DFT results

Within rVV10, WSn2S4Se2 (space group C2/m) is found to have a ΔE_f of -0.39 eV/atom.
Within DFT-r2SCAN, La2RhGe (space group P2_1/m) is found to have a dip position in the reflection spectrum of 480 nm and a reflectivity at the dip of 44 %.
Within DFT-r2SCAN, the (103) surface of SrIr2Ge2 (space group I4/mmm) (ending in Ir over Ge) is found to have a surface formation energy of 1.19 J/m2.
Nb5GaGe2 (space group I4/mcm) was studied in DFT-r2SCAN, where its ħω_p (intraband, unscreened) equals 2.87 eV, its smallest principal Drude plasma energy ħω_p equals 2.60 eV, its lowest plasmon energy equals 20.15 eV, its percentage of solar radiation absorbed by an opaque slab equals 43 %, its daylight transmittance of a 10 nm film equals 20 % and its spectral width of the hyperbolic regime equals 0.00 eV.
Within r2SCAN+U, LiZnFeF6 (space group P321) is found to have an average Li Bader charge of 0.92 e, an average Zn Bader charge of 1.55 e, an average Fe Bader charge of 2.15 e and an average F Bader charge of -0.77 e.
Within r2SCAN+rVV10, melt-quenched amorphous Ge42Se30S28 (at.%) (remark: a learned potential made the glass; its conductivities tend to be high) is found to have a Cahill-Watson-Pohl minimum thermal conductivity at T = 300 K of 0.37 W/(m·K), a high-temperature limit of the Cahill-Pohl minimum thermal conductivity of 0.38 W/(m·K), a longitudinal sound speed c_L of 2.87 km s⁻¹ and a transverse sound speed c_T of 1.60 km s⁻¹.
Electrons in ZnIn2SnAs4 (space group I-42m) was studied in HSE06 + SOC, where its highest power factor normalised by the relaxation time at 300 K equals 0.72 ×10¹⁰ W/(m K² s), its highest power factor normalised by the relaxation time at 600 K equals 2.0 ×10¹⁰ W/(m K² s) and its highest power factor normalised by the relaxation time at 900 K equals 4.8 ×10¹⁰ W/(m K² s).
mercury indium selenide (space group I-4) was studied in r2SCAN+rVV10, where its Se-site V_zz equals -13.3 ×10²¹ V/m² and its η_Q(Se) equals 0.39.
BaCu(SeO3)2 (space group Pmn2_1) was studied in r2SCAN and HSE06, where its elastic stiffness constant C44 equals 25.7 GPa, its elastic stiffness constant C55 equals 24.9 GPa and its elastic stiffness constant C66 equals 23.5 GPa.
Within r2SCAN + SOC, electrons in Ti3Sn7O20 (space group Cmmm) is found to have a highest power factor normalised by the relaxation time at 300 K of 4.7 ×10¹⁰ W/(m K² s), a highest power factor normalised by the relaxation time at 600 K of 10 ×10¹⁰ W/(m K² s) and a highest power factor normalised by the relaxation time at 900 K of 13 ×10¹⁰ W/(m K² s).
Ti6C5O (space group C2/m) was studied in DFT-r2SCAN, where its G equals 199 GPa, its Young's modulus E equals 475 GPa, its Poisson's ratio ν equals 0.19, its mass per unit volume equals 5.00 g cm⁻³, its K equals 258 GPa and its universal anisotropy index A^U equals 0.00.
Within r2SCAN+rVV10 with HSE06 band edges, Mn on Mg's site in MgHgZn2Se4 (space group I-42m) is found to have a (0/+) level relative to the valence band maximum of 0.22 eV and a (0/+) level's depth below the conduction band minimum of 1.76 eV.